Simulation summary

Task: estimate the r2SCAN+rVV10 result for Ba4Ag2PbBi2Te6 (R-3m).
Answer: unit cell volume (hexagonal axes, 45 atoms) 1698 Å³